DFT results

zincblende Si$_{0.5}$Ge$_{0.5}$ by LDA => unit cell volume 168.8 Å³, number of atoms in the cell 8
LiVPtHg in F$\bar{4}$3m by r²SCAN => unit cell volume 242.1 Å³, number of formula units Z 4